Formula & Space group & Method & Result \\
\hline
monoclinic copper indium scandium oxide Cu2InScO4 & No. 10 & PET-OMAD-S (machine-learned potential) & unit cell volume 105.1 Å³; number of atoms in the cell 8 \\
Sr3Ga2Se6 & I4/mmm & TM & volume of the unit cell 594.9 Å³; number of formula units Z 2 \\
YAgTa2Te6 & P-1 & r2SCAN+rVV10 & volume of the unit cell (60 atoms) 1706 Å³; volume per atom 28.43 Å³ \\
L12 Ni3Ge & Pm-3m & PBEsol & conventional cell volume (Z = 1) 43.80 Å³ \\
triclinic lithium vanadium oxide LiV4O5 & No. 2 & r2SCAN+U & volume of the conventional unit cell 95.40 Å³; number of atoms in the cell 10 \\
tetragonal Y-Ir-In compound Y2IrIn & No. 123 & PET-OMAD-S (machine-learned potential) & unit cell volume (4 atoms) 90.54 Å³; volume per atom 22.64 Å³ \\
orthorhombic Ga3AlN2P2 & No. 38 & PET-OMAD-S (machine-learned potential) & volume of the unit cell 243.2 Å³; number of formula units Z 2; volume per atom 15.20 Å³ \\
Cd3Pb5O8 & Cm & MACE-MPA-0 (machine-learned potential) & unit-cell volume 606.5 Å³; number of atoms in the cell 32 \\
half-Heusler lithium zinc phosphide & - & HSE06 & unit cell volume (Z = 4) 188.3 Å³ \\
GeSi7C2 & R3m & PBEsol & unit cell volume (hexagonal axes) 485.9 Å³; number of formula units Z 3 \\
cubic hafnium tantalum oxide Hf3TaO & No. 221 & r2SCAN & cell volume V 87.27 Å³; number of formula units Z 1; volume per atom 17.45 Å³ \\
orthorhombic hafnium titanium vanadium nitride HfTiVN4 & No. 36 & HISS & volume of the conventional unit cell 274.7 Å³; number of atoms in the cell 28 \\